When BaMg3In in I4mm is calculated with r2SCAN, for the best-conducting or the mean polarisation, the ħω_p of the lowest plasmon (most conductive polarisation or polarisation average) is 9.65 eV. We ran r2SCAN meta-GGA on ThFe4P12 in Im-3 and found that its bulk modulus B is 171 GPa.